Simulation summary

crystal; symmetry; case; functional; result
rhombohedral MgGeN₂; R3m, #160; -2.4% (0001) biaxial strain; PET-MAD-S 1.6 (machine-learned potential); "strain energy Es 14.99 meV per atom; ⟨σ∥⟩ (tension positive) -8.907 GPa"
Na2TlSbTe4; I-42m; -; r2SCAN+rVV10; enthalpy of formation -0.50 eV atom⁻¹
triclinic scandium hafnium oxide (Sc₂Hf₅O₁₃); P1, #1; -; r2SCAN; enthalpy of formation -3.78 eV atom⁻¹
ZrTe2Se; P21/m; -; r2SCAN+rVV10; calculated VBM–CBM gap 0.00 eV
tetragonal iron beryllium boride (Fe₄BeB); I422, #97; -; r2SCAN; "largest site-resolved magnetic moment 2.62 μB; magnetisation μ0M 1.98 T; magnitude of the spin polarisation of the Fermi-level density of states 40 %; magnetic energy difference ΔE = E_other − EFM (lowest-energy other order) 176 meV per magnetic atom"
rhombohedral TaSiC₂; R3m, #160; -; r2SCAN; "lattice parameter a 3.203 Å; unit-cell edge length c 16.59 Å"
cubic Li-Rh-Tl compound LiRhTl₂; Fm3̄m, #225; -; PBEsol; net magnetic moment μ 0.00 μB/atom
orthorhombic CuBS₂; Pna2₁, #33; -; PBE; "shear modulus G 65 GPa; Young's modulus E 164 GPa"